[r2SCAN] BiAuSr2O6 (C2/m), +1.6% biaxial strain in the (010) plane, other dimensions held: minimum optical phonon frequency ω_min at the Γ point (imaginary modes negative) = 73.95 cm⁻¹, average ε∞ = 4.983, directionally averaged long-wavelength refractive index = 2.232
[PBEsol] Ni3Pt4Pd (I4/mmm): minimum optical phonon frequency ω_min at the Γ point (imaginary modes negative) = 82.91 cm⁻¹
[PET-OMat-S (machine-learned potential)] InSn2Au (I-4m2), on the lattice of AuAg2In: minimum optical phonon frequency ω_min at the Γ point (imaginary modes negative) = 86.82 cm⁻¹
[PBEsol] Ti4GaSn (P-6m2): minimum optical phonon frequency ω_min at the Γ point (imaginary modes negative) = 76.49 cm⁻¹
[HSE06] Ga3InPSb3 (Pmm2): minimum optical phonon frequency ω_min at the Γ point (imaginary modes negative) = 42.39 cm⁻¹
[GFN1-xTB (tight binding)] platinum(II) sulfide (P42/m), -4.5% uniaxial strain along [110]: minimum optical phonon frequency ω_min at the Γ point (imaginary modes negative) = 56.68 cm⁻¹
[PBEsol] Ga2Ni2LaMg (P-3m1): minimum optical phonon frequency ω_min at the Γ point (imaginary modes negative) = 82.52 cm⁻¹, basal-plane resistivity due to electron-phonon scattering at room temperature = 23.76 micro-ohm cm, phonon-induced electrical resistivity in the c direction at room temperature = 74.23 micro-ohm cm, dimensionless electron–phonon coupling λel-ph = 0.505, average distance an electron travels between collisions at room temperature = 5.305 nm
[vdW-DF3-opt1] CuAg3 (Pm-3m): minimum optical phonon frequency ω_min at the Γ point (imaginary modes negative) = 112.9 cm⁻¹
[HSE06+D3(BJ)] nickel(II) telluride (R-3m), +2% uniaxial strain along [1-100], other dimensions held: minimum optical phonon frequency ω_min at the Γ point (imaginary modes negative) = 88.25 cm⁻¹
[rVV10] Ga5In3Se5S3 (P3m1): minimum optical phonon frequency ω_min at the Γ point (imaginary modes negative) = 13.18 cm⁻¹
[HSE06] L21 SnNi2Ti: minimum optical phonon frequency ω_min at the Γ point (imaginary modes negative) = 127.0 cm⁻¹
[PET-OMat-S (machine-learned potential)] InBa2PO6 (Fm-3m), +0.75% biaxial strain in the (001) plane: minimum optical phonon frequency ω_min at the Γ point (imaginary modes negative) = 129.2 cm⁻¹
[LDA] Pd2Ti (I4/mmm), +3% uniaxial strain along [100], other dimensions held: minimum optical phonon frequency ω_min at the Γ point (imaginary modes negative) = 133.0 cm⁻¹
[EAM (force field)] FeCo5Al6 (Cmmm): minimum optical phonon frequency ω_min at the Γ point (imaginary modes negative) = 26.18 cm⁻¹
[r2SCAN] CrB-type vanadium monoboride, +1.2% biaxial strain in the (100) plane: minimum optical phonon frequency ω_min at the Γ point (imaginary modes negative) = 279.1 cm⁻¹
[r²SCAN+D3(BJ)] VN2S6 (R3): minimum optical phonon frequency ω_min at the Γ point (imaginary modes negative) = 119.8 cm⁻¹
[PBEsol] Rb5Na3S4 (Pm): minimum optical phonon frequency ω_min at the Γ point (imaginary modes negative) = 48.69 cm⁻¹, average ε∞ = 3.729, directionally averaged long-wavelength refractive index = 1.931
[PBEsol] Al4InSbAs4 (R3m), +0.5% biaxial strain in the (11-20) plane: minimum optical phonon frequency ω_min at the Γ point (imaginary modes negative) = 36.64 cm⁻¹
[PET-OMAD-S (machine-learned potential)] CaCu4P2 (R-3m), -0.5% biaxial strain in the (0001) plane: minimum optical phonon frequency ω_min at the Γ point (imaginary modes negative) = 89.15 cm⁻¹
[PET-MAD-S 1.6 (machine-learned potential)] KFr2H3 (I4/mmm): minimum optical phonon frequency ω_min at the Γ point (imaginary modes negative) = 28.33 cm⁻¹
[HSE06] GaY4N5 (Immm): minimum optical phonon frequency ω_min at the Γ point (imaginary modes negative) = -235.0 cm⁻¹
[SevenNet-0 (machine-learned potential)] IrTlTe2 (P-3m1): minimum optical phonon frequency ω_min at the Γ point (imaginary modes negative) = 12.35 cm⁻¹
[MACE-MPA-0 (machine-learned potential)] MgBeZnSe3 (P3m1): minimum optical phonon frequency ω_min at the Γ point (imaginary modes negative) = 47.47 cm⁻¹
[BEEF-vdW] Ta3PtN (Pm-3m), on the lattice of V3PtN: minimum optical phonon frequency ω_min at the Γ point (imaginary modes negative) = 151.0 cm⁻¹
[PBEsol] Ag2MgGeSe4 (I-4): minimum optical phonon frequency ω_min at the Γ point (imaginary modes negative) = 19.09 cm⁻¹, direction-averaged lattice contribution to the thermal conductivity at room temperature = 0.625 W m⁻¹ K⁻¹, basal-plane (⊥ c) lattice thermal conductivity at room temperature = 0.627 W m⁻¹ K⁻¹, c-axis phonon thermal conductivity κph at room temperature = 0.621 W m⁻¹ K⁻¹, mean phonon thermal conductivity κph at room temperature, excluding phonon-isotope scattering = 0.627 W m⁻¹ K⁻¹
[MACE-MPA-0 (machine-learned potential)] double perovskite NbLa2LiO6: minimum optical phonon frequency ω_min at the Γ point (imaginary modes negative) = 60.26 cm⁻¹
[PBEsol] BiZnCsF6 (P312), -1% biaxial strain in the (10-10) plane: minimum optical phonon frequency ω_min at the Γ point (imaginary modes negative) = -36.90 cm⁻¹, average ε∞ = 2.342, directionally averaged long-wavelength refractive index = 1.530
[PBEsol] Al3NiNb2 (R-3m): minimum optical phonon frequency ω_min at the Γ point (imaginary modes negative) = 127.9 cm⁻¹
[MACE-MPA-0 (machine-learned potential)] AlV3 (Pm-3n): minimum optical phonon frequency ω_min at the Γ point (imaginary modes negative) = 74.60 cm⁻¹
[HSE06] Zn3MgSe2Te2 (P3m1), -3.6% biaxial strain in the (0001) plane: minimum optical phonon frequency ω_min at the Γ point (imaginary modes negative) = 29.32 cm⁻¹
[PBEsol] Al2PSb (P3m1), +3% biaxial strain in the (0001) plane, other dimensions held: minimum optical phonon frequency ω_min at the Γ point (imaginary modes negative) = 70.28 cm⁻¹
[r2SCAN] Ba2Zn2SiPb (P-6m2): minimum optical phonon frequency ω_min at the Γ point (imaginary modes negative) = 45.65 cm⁻¹